DFT-r2SCAN gives orthorhombic Ca4PdZn3 (Pmm2) an energy above the convex hull of 6 meV atom⁻¹, a cohesive energy of the solid of 2.49 eV per atom, an electronic DOS g(E_F) of 0.66 per eV per atom, a bare Sommerfeld coefficient of 12.48 mJ/(mol K²) and a D_calc of 3.78 g/cc.

DFT-r2SCAN gives orthorhombic Sr12Zn5In (Immm) an energy above the convex hull of 26 meV atom⁻¹, a cohesive energy of the solid of 1.90 eV per atom, an electronic DOS g(E_F) of 0.69 per eV per atom, a bare Sommerfeld coefficient of 29.3 mJ/(mol K²) and a D_calc of 3.58 g/cc.

PBEsol+DMFT gives A15 V3Pt (Pm-3n) an electronic specific heat coefficient C_el/T of 21.844 mJ/(mol K²).

DFT-r2SCAN predicts that tetragonal Zr2Pd2GaBi (I-42d) has a S_vib(50 K) of 21.6 J/(mol K), a S_vib(100 K) of 74.4 J/(mol K), a S_vib(200 K) of 159.0 J/(mol K), a S_vib(298 K) of 214.2 J/(mol K), a S_vib(600 K) of 316.8 J/(mol K) and a S_vib(1000 K) of 392.4 J/(mol K).

PBEsol+DMFT predicts that rhombohedral ZrV3Se8 (R-3m) has an electronic specific heat coefficient C_el/T of 53.40 mJ/(mol K²).

DFT-r2SCAN gives ZrGaAl2 (I4/mmm) an energy above the convex hull of 17 meV atom⁻¹, a cohesive energy of the solid of 4.45 eV per atom, an electronic DOS g(E_F) of 0.29 per eV per atom, a bare Sommerfeld coefficient of 2.68 mJ/(mol K²) and a D_calc of 5.11 g/cc.

PBEsol+DMFT predicts that tetragonal MoNi5 (P4/mmm) has an electronic specific heat coefficient C_el/T of 71.52 mJ/(mol K²).

r²SCAN+rVV10 gives monoclinic CoTe2I (C2/m) an energy above the convex hull of 56 meV atom⁻¹, a cohesive energy of the solid of 2.99 eV per atom, an electronic DOS g(E_F) of 0.62 per eV per atom, a bare Sommerfeld coefficient of 5.88 mJ/(mol K²), a D_calc of 6.90 g/cc and a DFT+SOC formation energy of -0.130 eV per atom.

PBEsol+DMFT gives orthorhombic Y2RuNiZn (Imm2) (biaxially strained by +2% in the (001) plane) an electronic specific heat coefficient C_el/T of 10.450 mJ/(mol K²).

DFT-r2SCAN predicts that tetragonal MgHf2Ga2 (P4/mbm) has an energy above the convex hull of 38 meV atom⁻¹, a cohesive energy of the solid of 4.47 eV per atom, an electronic DOS g(E_F) of 0.33 per eV per atom, a bare Sommerfeld coefficient of 3.85 mJ/(mol K²), a D_calc of 9.27 g/cc and a DFT+SOC formation energy of -0.445 eV per atom.

DFT-r2SCAN gives tetragonal Ga3Ge (I4/mmm) an energy above the convex hull of 237 meV atom⁻¹, a cohesive energy of the solid of 2.86 eV per atom, an electronic DOS g(E_F) of 0.37 per eV per atom, a bare Sommerfeld coefficient of 3.48 mJ/(mol K²) and a D_calc of 6.40 g/cc.

PBEsol+DMFT gives hexagonal Y3RhIn2Al3 (P-62m) an electronic specific heat coefficient C_el/T of 9.972 mJ/(mol K²).

PBEsol+DMFT gives tetragonal Mo4N3 (I4/mmm) (at the lattice parameters of Ti4N3) an electronic specific heat coefficient C_el/T of 19.495 mJ/(mol K²).

DFT-r2SCAN gives monoclinic Ca5Au6Ga4 (Cm) an energy above the convex hull of 0.0 meV atom⁻¹, a cohesive energy of the solid of 3.59 eV per atom, an electronic DOS g(E_F) of 0.46 per eV per atom, a bare Sommerfeld coefficient of 16.1 mJ/(mol K²), a D_calc of 8.53 g/cc and a DFT+SOC formation energy of -0.787 eV per atom.

r²SCAN, quasi-harmonic to first order, at constant pressure, with the electrons' part, if any predicts that hexagonal SrBe4ZrO7 (P63mc) has a constant-pressure heat capacity C_p at 300 K computed with the r2SCAN functional of 209 J/(mol K).

DFT-r2SCAN gives Fe0.81P0.19 amorphous alloy (remark: a learned potential made the glass) a vibrational entropy at 300 K of 3.40 k_B per atom and a zero-point energy (ZPE) of 39.8 meV atom⁻¹.